Computed values

Q: What does DFT (r2SCAN) give for KAlSiO4 [P31c]?
A: The vibrational frequency with the highest IR intensity is 986 1/cm, the intensity of the strongest IR band is 1783 km/mol, the ΣI_IR is 4358 km/mol and the highest polar LO phonon frequency is 1130 1/cm.

Task: estimate the r²SCAN and PBEsol+U result for MnY4OSe6 [P63mc, No. 186].
Answer: vibrational frequency with the highest IR intensity 391 1/cm, intensity of the strongest IR band 1535 km/mol, ΣI_IR 6289 km/mol and highest polar LO phonon frequency 424 1/cm

Q: What does DFT (r2SCAN) give for HfZrO4 (hafnium zirconium oxide) [I41md, No. 109]?
A: The vibrational frequency with the highest IR intensity is 264 1/cm, the intensity of the strongest IR band is 2415 km/mol, the ΣI_IR is 8411 km/mol and the highest polar LO phonon frequency is 738 1/cm.

Task: estimate the DFT (r2SCAN) result for PdSe (palladium selenide) [P42/mbc, No. 135].
Answer: vibrational frequency with the highest IR intensity 264 1/cm, intensity of the strongest IR band 17.0 km/mol, ΣI_IR 84.0 km/mol and highest polar LO phonon frequency 266 1/cm

Task: estimate the DFT (r2SCAN) result for Ba2ZrSnO6 (barium zirconium tin oxide) [Fm-3m, No. 225].
Answer: vibrational frequency with the highest IR intensity 252 1/cm, intensity of the strongest IR band 5626 km/mol, ΣI_IR 10299 km/mol and highest polar LO phonon frequency 703 1/cm

Q: What does DFT (r2SCAN) give for K2TiSi6O15 [P-1]?
A: The vibrational frequency with the highest IR intensity is 961 1/cm, the intensity of the strongest IR band is 3702 km/mol, the ΣI_IR is 21578 km/mol and the highest polar LO phonon frequency is 1218 1/cm.

Task: estimate the r²SCAN+rVV10 and r²SCAN result for Tl2Sn2S3 [C2/c].
Answer: vibrational frequency with the highest IR intensity 28 1/cm, intensity of the strongest IR band 598 km/mol, ΣI_IR 3924 km/mol and highest polar LO phonon frequency 300 1/cm

Q: What does DFT (r2SCAN) give for AgNb3O8 (silver niobium oxide) [Ibam, No. 72]?
A: The vibrational frequency with the highest IR intensity is 514 1/cm, the intensity of the strongest IR band is 3914 km/mol, the ΣI_IR is 19591 km/mol and the highest polar LO phonon frequency is 832 1/cm.

Q: What does DFT (r2SCAN) give for Cu3GaAl2Se6 (copper gallium aluminum selenide) [C2, No. 5]?
A: The vibrational frequency with the highest IR intensity is 334 1/cm, the intensity of the strongest IR band is 323 km/mol, the ΣI_IR is 2538 km/mol and the highest polar LO phonon frequency is 381 1/cm.

Task: estimate the r²SCAN+U and HSE06 result for α-MnB2O4.
Answer: vibrational frequency with the highest IR intensity 841 1/cm, intensity of the strongest IR band 894 km/mol, ΣI_IR 6649 km/mol and highest polar LO phonon frequency 1212 1/cm

Task: estimate the DFT (r2SCAN) result for Ag2Y2Se3S [Cm, No. 8].
Answer: vibrational frequency with the highest IR intensity 140 1/cm, intensity of the strongest IR band 426 km/mol, ΣI_IR 2834 km/mol and highest polar LO phonon frequency 300 1/cm

Q: What does r²SCAN+U and HSE06 give for double perovskite TaCrCa2O6?
A: The vibrational frequency with the highest IR intensity is 573 1/cm, the intensity of the strongest IR band is 1450 km/mol, the ΣI_IR is 11877 km/mol and the highest polar LO phonon frequency is 783 1/cm.

Task: estimate the DFT (r2SCAN) result for Ga2TiO5 (gallium titanium oxide) [P21, No. 4].
Answer: vibrational frequency with the highest IR intensity 529 1/cm, intensity of the strongest IR band 1299 km/mol, ΣI_IR 8213 km/mol and highest polar LO phonon frequency 873 1/cm

Task: estimate the r²SCAN+rVV10 and r²SCAN result for PdSiSe3 [C2/m, No. 12].
Answer: vibrational frequency with the highest IR intensity 348 1/cm, intensity of the strongest IR band 392 km/mol, ΣI_IR 779 km/mol and highest polar LO phonon frequency 467 1/cm

Q: What does r²SCAN+rVV10 and r²SCAN give for MgZnSe2 [Cm]?
A: The vibrational frequency with the highest IR intensity is 301 1/cm, the intensity of the strongest IR band is 205 km/mol, the ΣI_IR is 918 km/mol and the highest polar LO phonon frequency is 340 1/cm.

Task: estimate the DFT (r2SCAN) result for cristobalite-type BAsO4.
Answer: vibrational frequency with the highest IR intensity 921 1/cm, intensity of the strongest IR band 2577 km/mol, ΣI_IR 5117 km/mol and highest polar LO phonon frequency 1112 1/cm

Q: What does DFT (r2SCAN) give for K2SO4 [Pnma]?
A: The vibrational frequency with the highest IR intensity is 1102 1/cm, the intensity of the strongest IR band is 744 km/mol, the ΣI_IR is 2855 km/mol and the highest polar LO phonon frequency is 1189 1/cm.

Task: estimate the DFT (r2SCAN) result for LaCrO5H [P21/c, No. 14].
Answer: vibrational frequency with the highest IR intensity 952 1/cm, intensity of the strongest IR band 638 km/mol, ΣI_IR 5774 km/mol and highest polar LO phonon frequency 3718 1/cm

Task: estimate the r²SCAN+rVV10 and r²SCAN result for Sr2YAlTe5 [Cmc21].
Answer: vibrational frequency with the highest IR intensity 137 1/cm, intensity of the strongest IR band 403 km/mol, ΣI_IR 2062 km/mol and highest polar LO phonon frequency 363 1/cm

Q: What does r²SCAN+U and HSE06 give for SrCo2P2O8 [P-1, No. 2]?
A: The vibrational frequency with the highest IR intensity is 1068 1/cm, the intensity of the strongest IR band is 1239 km/mol, the ΣI_IR is 8048 km/mol and the highest polar LO phonon frequency is 1186 1/cm.

Q: What does r²SCAN and PBEsol+U give for Sm3FeAlS7 (samarium iron aluminum sulfide) [P63, No. 173]?
A: The vibrational frequency with the highest IR intensity is 198 1/cm, the intensity of the strongest IR band is 1270 km/mol, the ΣI_IR is 5885 km/mol and the highest polar LO phonon frequency is 493 1/cm.

Q: What does r²SCAN+U and HSE06 give for MnZnSiO4 [Cmcm, No. 63]?
A: The vibrational frequency with the highest IR intensity is 914 1/cm, the intensity of the strongest IR band is 911 km/mol, the ΣI_IR is 4471 km/mol and the highest polar LO phonon frequency is 1020 1/cm.

Q: What does r²SCAN+U and HSE06 give for SrV3O8 [C2/m]?
A: The vibrational frequency with the highest IR intensity is 719 1/cm, the intensity of the strongest IR band is 4000 km/mol, the ΣI_IR is 18743 km/mol and the highest polar LO phonon frequency is 1003 1/cm.

Q: What does r²SCAN+U and HSE06 give for Y2ZnMnO6 (yttrium zinc manganese oxide) [P21/c, No. 14]?
A: The vibrational frequency with the highest IR intensity is 436 1/cm, the intensity of the strongest IR band is 1132 km/mol, the ΣI_IR is 9095 km/mol and the highest polar LO phonon frequency is 693 1/cm.

Task: estimate the PBEsol+U result for rhodochrosite (MnCO3).
Answer: vibrational frequency with the highest IR intensity 1393 1/cm, intensity of the strongest IR band 3152 km/mol, ΣI_IR 4011 km/mol and highest polar LO phonon frequency 1544 1/cm

Q: What does r²SCAN+rVV10 and r²SCAN give for SiAs4Se8 [F-43m, No. 216]?
A: The vibrational frequency with the highest IR intensity is 175 1/cm, the intensity of the strongest IR band is 1999 km/mol, the ΣI_IR is 5585 km/mol and the highest polar LO phonon frequency is 389 1/cm.

Task: estimate the r²SCAN+rVV10 and HSE06 result for Ba2US6 [P42/nmc].
Answer: vibrational frequency with the highest IR intensity 274 1/cm, intensity of the strongest IR band 1167 km/mol, ΣI_IR 3388 km/mol and highest polar LO phonon frequency 507 1/cm

Q: What does DFT (r2SCAN) give for HgAg2SiS4 [I-42m, No. 121]?
A: The vibrational frequency with the highest IR intensity is 469 1/cm, the intensity of the strongest IR band is 1618 km/mol, the ΣI_IR is 2831 km/mol and the highest polar LO phonon frequency is 523 1/cm.

Q: What does r²SCAN+U and HSE06 give for ScV2O6 (scandium vanadium oxide) [Cm, No. 8]?
A: The vibrational frequency with the highest IR intensity is 488 1/cm, the intensity of the strongest IR band is 3546 km/mol, the ΣI_IR is 14076 km/mol and the highest polar LO phonon frequency is 974 1/cm.

Q: What does r²SCAN+U+rVV10 and HSE06 give for AuTiF6 (gold titanium fluoride) [P-1, No. 2]?
A: The vibrational frequency with the highest IR intensity is 480 1/cm, the intensity of the strongest IR band is 1199 km/mol, the ΣI_IR is 4117 km/mol and the highest polar LO phonon frequency is 761 1/cm.

Q: What does r²SCAN and PBEsol+U give for MnLa6Ge2S14 [P3, No. 143]?
A: The vibrational frequency with the highest IR intensity is 249 1/cm, the intensity of the strongest IR band is 2367 km/mol, the ΣI_IR is 10947 km/mol and the highest polar LO phonon frequency is 435 1/cm.

Task: estimate the r²SCAN and HSE06 result for Ca5V3O13 [P63/m].
Answer: vibrational frequency with the highest IR intensity 816 1/cm, intensity of the strongest IR band 5317 km/mol, ΣI_IR 14111 km/mol and highest polar LO phonon frequency 938 1/cm